Q: What does r²SCAN give for TiTa₆Ru₅ (No. 65)?
A: The energy above the convex hull is 99 meV per atom, the cohesion energy is 7.35 eV per atom, the DOS at E_F is 0.66 per eV per atom, the bare Sommerfeld coefficient is 18.6 mJ/(mol K²), the crystal density is 14.38 g/cm³ and the formation energy with SOC is -0.371 eV per atom.